{"formula": "Au(110) (Fm-3m) deposited on Cu3TaSe4(110) (P-43m), lattice match 2", "xc": "r2SCAN+rVV10", "remark": "this method failed a lab check: work of separation", "work of separation [J/m²]": 1.27}
{"formula": "bulk Janus 3R-MoSeS", "case": "S_Mo center, under the most favorable growth conditions for the defect", "xc": "r2SCAN+rVV10 with HSE06 band edges", "formation energy with Fermi level at valence band top (charge +1) [eV]": 3.90, "formation energy with Fermi level at valence band top (charge 0) [eV]": 3.73, "formation energy with Fermi level at valence band top (charge -1) [eV]": 4.36, "formation energy with Fermi level at valence band top (charge -2) [eV]": 5.51, "formation energy with Fermi level at valence band top (charge -3) [eV]": 7.21}
{"formula": "Sr2NiV11O22", "sg": "Pm", "xc": "r2SCAN+U shifted to the HSE06 gap", "computed onset above band gap [eV]": 0.06, "onset of direct absorption at 10 per μm [eV]": 1.72, "direct absorption at 589 nm [per μm]": 16, "efficiency of an ideal solar cell 0.5 μm thick by direct absorption [%]": 30.2}
{"formula": "Zr2Au6Al", "sg": "C2/m", "xc": "r2SCAN", "energy of formation [eV/atom]": -0.5}